Calculated properties

PdRhTi4 [P4/mmm], neutral vacancy on the Rh sublattice, 54-atom simulation cell by LAK → density of states within about 0.4 eV of the Fermi energy 0.653 states/eV per atom
Cu2HfMg [P4/mmm] by vdW-DF3-opt2 → volume per atom 16.0 Å³ per atom
OsSi2 [C2/m] by DFT-r2SCAN → elastic constant C44 155 GPa, elastic constant C55 154 GPa, elastic constant C66 126 GPa, elastic constant C15 5.8 GPa, elastic constant C25 17.5 GPa, elastic constant C35 -11.1 GPa
ScPaTiO6 [P-31c] by DFT-r2SCAN → energy above the convex hull 52 meV atom⁻¹, cohesive energy (E_coh) 7.23 eV/atom, ρ 6.27 g/cm³, formation energy E_f calculated with spin–orbit coupling (SOC) -3.670 eV/atom
InSc5Si2 [I4/mcm] by DFT-r2SCAN → spontaneous magnetization 0.058 T, Fermi-level spin polarization 8 %
RuSc6P2 [P-62m] by DFT-r2SCAN → Im ε_inter at ħω = 3 eV 12, Im ε_inter at ħω = 5 eV 8.3
C5H10N3O4P [P-1] by r²SCAN+rVV10 → splitting of the top two valence bands 0.18 eV
BaLa2PdO5 [P4/mbm], electrons by HSE06 with spin–orbit coupling → maximum power factor divided by relaxation time at 300 K 23 ×10¹⁰ W/(m K² s), maximum power factor divided by relaxation time at 600 K 22 ×10¹⁰ W/(m K² s), maximum power factor divided by relaxation time at 900 K 19 ×10¹⁰ W/(m K² s)
SrScBi3 [Pbcm] by r²SCAN+rVV10 → principal EFG component Vzz at the Sr site -1.37 ×10²¹ V/m², Sr-site field-gradient asymmetry parameter 0.58, Sr quadrupolar coupling constant CQ (absolute value) 10.1 MHz, highest nuclear quadrupole resonance frequency of strontium 1.64 MHz, principal EFG component Vzz at the Sc site -1.60 ×10²¹ V/m², Sc-site field-gradient asymmetry parameter 0.97
4H-CdBr2, electrons by r²SCAN with spin–orbit coupling → thermopower at 300 K for a doping level of 1e+18 cm⁻³ -335 μV K⁻¹, thermopower at 300 K for a doping level of 1e+19 cm⁻³ -153 μV K⁻¹, thermopower at 300 K for a doping level of 1e+20 cm⁻³ -45 μV K⁻¹
HgLiNaSiSe4 [I-4] by rMS-RPBEl → volume per atom 27.3 Å³ per atom
NbPdZn2 [P4/mmm] by DFT-r2SCAN → average Bader charge of Nb 0.60 e, average Bader charge of Pd -0.52 e, average Bader charge of Zn -0.04 e
Ga2RhSr [Pnma] by DFT-r2SCAN → real permittivity ε′ at 633 nm -2.0, imaginary part of the dielectric function at 633 nm 21
Ba3Si2B6O16 [P-1] by DFT-HSE06 → calculated min. direct gap 7.47 eV, calculated band gap including spin-orbit coupling 7.37 eV
AlB2-type MnB2 [P6/mmm], (10-10) surface plane, top layer half a plane of Mn, then B by DFT-r2SCAN → sphere-integrated magnetic moment of the topmost manganese atoms 3.09 Bohr magnetons
RhMgLa2Sr [P4/mmm] by DFT-r2SCAN → interstitial electron count per f.u. 0.04
MnRb2Br5 [I4mm] by r²SCAN+U+rVV10 → Mn quadrupolar coupling constant CQ (absolute value) 10.8 MHz, highest nuclear quadrupole resonance frequency of manganese 3.23 MHz
Sr3IrN3 [P63/m], (0001) surface, 7.9 Å film by DFT-PBEsol → density of states within about 0.2 eV of the Fermi energy 0.809 states/eV per atom
Rh6La2GeB [Pmmn] by DFT-r2SCAN → Im ε_inter at ħω = 0.5 eV 38, Im ε_inter at ħω = 0.75 eV 34, Im ε_inter at ħω = 1 eV 36, Im ε_inter at ħω = 1.25 eV 36, Im ε_inter at ħω = 1.5 eV 33, Im ε_inter at ħω = 2 eV 21
AlCa3N3 [P2_1/c], vacancy on the N sublattice, 4e (0.34, 0.07, 0.68), under optimal growth conditions for forming this defect by r²SCAN with HSE06 band edges → midgap formation energy 1.34 eV
PrSO4Cl [P2_1/c], 300 K by DFT-r2SCAN → lattice thermal conductivity κL 1.1 W/mK, isotopically pure lattice thermal conductivity 1.1 W/mK, κL at 100 nm grain size 0.96 W/mK, lattice contribution to the thermal diffusivity 0.55 mm²/s, volumetric specific heat at constant volume 1.92 MJ/(m³ K)
ZnSe (100) [F-43m] with an AlInP2 (001) [P-4m2] [zincblende (100)] overlayer, lattice match 2 by r²SCAN+rVV10 with dielectric-dependent hybrid r²SCAN band edges (remark: not checked against measurements) → valence band offset Ev(AlInP2) − Ev(ZnSe) 0.07 eV, conduction band offset Ec(AlInP2) − Ec(ZnSe) -0.31 eV
Pr2SbO5F [P2_1/c] by DFT-HSE06 (remark: 4f levels left out) → calculated electronic band gap 5.59 eV
AlxGa1−xN (x = 0.875)–AlxGa1−xN (x = 0.625) heterointerface, strained to AlN (0001) by HSE06 with spin–orbit coupling (remark: this method failed a lab check: barrier for holes) → valence band offset Ev(Al0.875Ga0.125N) − Ev(Al0.625Ga0.375N) -0.248 eV
In2Ti5Mg [Amm2] by DFT-r2SCAN → density of states at the Fermi level 0.47 per eV per atom
V3MoRu2 [Cmmm], 99Ru Mössbauer spectrum by DFT-r2SCAN → mean IS (vs. metallic Ru) 0.08 mm/s
Ti2Hf [P-62m] by DFT (LDA) → density of states within about 0.2 eV of the Fermi energy 0.995 states/eV per atom
Zn4CuIr3 [Cmcm] by DFT-PBEsol (remark: doubtful: it relaxed to a cell whose proportions differ from the given one's by over 8%) → density of states within about 0.4 eV of the Fermi energy 0.431 states/eV per atom, total-energy difference E − E(ordered I4/mmm) -10.05 meV atom⁻¹
SnMg6O8 [Fm-3m], +1.5% (001) biaxial strain by LAK (remark: doubtful) → hole effective mass (harmonic mean over directions) 1.566 m_e
CuBSe2 (101) [I-42d] deposited on BaSrTi2O6 (100) [I4mm] [perovskite (110)] by r²SCAN+rVV10 → separation work 0.63 J m⁻², shortest interatomic distance across the interface 1.36 Å, interface dipole Δ 1.26 eV
ScCuSrS3 [Cmcm] by DFT-r2SCAN → formation energy per atom -1.87 eV/atom
GaNb2C MAX phase by HSE12 → lowest zone-center optical phonon frequency (negative if imaginary) 85.51 cm-1